First-principles data

## Tl3HSe2O8 in C2/m
r2SCAN meta-GGA results
conduction-band effective mass at 8° from [101]: 0.84 mₑ
me* along b: 1.4 mₑ
conduction-band effective mass at 7° from [10−1]: 3.1 mₑ